Compound	Space group	Case	Method	Result
WCr2Ga	P4/mmm	-	r2SCAN	ΔE_hull 121 meV per atom; E_coh 4.39 eV per atom; density of states at the Fermi level 0.18 per eV per atom; band-structure Sommerfeld coefficient γ_band 1.72 mJ/(mol K²); volumetric mass density 10.8 g/cm^3; E_form (SOC) 0.061 eV per atom
NbWSe5	No. 11	+0.8% biaxial strain in the (100) plane	PBEsol+DMFT	γel 3.052 mJ/(mol K²)
Sr2CuZn2Sb3	No. 194	-	r²SCAN+rVV10	ΔE_hull 0.0 meV per atom; E_coh 3.16 eV per atom; density of states at the Fermi level 0.02 per eV per atom; band-structure Sommerfeld coefficient γ_band 0.40 mJ/(mol K²); volumetric mass density 5.79 g/cm^3; E_form (SOC) -0.684 eV per atom
WMoSi3C5	No. 160	-1.5% biaxial strain in the (0001) plane	PBEsol+DMFT	γel 8.06 mJ/(mol K²)
Sc4Ta2Al3C3	No. 15	-	r2SCAN	ΔE_hull 60 meV per atom; E_coh 6.10 eV per atom; density of states at the Fermi level 0.46 per eV per atom; band-structure Sommerfeld coefficient γ_band 13.0 mJ/(mol K²); volumetric mass density 5.62 g/cm^3; E_form (SOC) -0.631 eV per atom
La7SnCl12	No. 148	-	r²SCAN+rVV10	ΔE_hull 87 meV per atom; E_coh 4.78 eV per atom; density of states at the Fermi level 0.09 per eV per atom; band-structure Sommerfeld coefficient γ_band 4.4 mJ/(mol K²); volumetric mass density 4.25 g/cm^3; E_form (SOC) -2.344 eV per atom
BaSrNi4Si2	No. 187	-	r2SCAN	ΔE_hull 23 meV per atom; E_coh 4.44 eV per atom; density of states at the Fermi level 0.62 per eV per atom; band-structure Sommerfeld coefficient γ_band 11.60 mJ/(mol K²); volumetric mass density 5.64 g/cm^3
VNiAs	No. 62	-	PBEsol+DMFT	γel 3.540 mJ/(mol K²)
Mg2Hg2Zn3CuS8	No. 6	on the lattice of Mg2Hg2Zn3CdS8	PBEsol+DMFT	γel 16.72 mJ/(mol K²)
CuInS2	No. 160	-	PET-OMAD-S (machine-learned potential)	entropy at 298.15 K 137.20 J/(mol K)
Ti2TaAl5	No. 139	-	PBEsol+DMFT	γel 15.392 mJ/(mol K²)
V2MoFe	No. 225	-	r2SCAN	ΔE_hull 32 meV per atom; E_coh 5.00 eV per atom; density of states at the Fermi level 0.49 per eV per atom; band-structure Sommerfeld coefficient γ_band 4.60 mJ/(mol K²); volumetric mass density 7.82 g/cm^3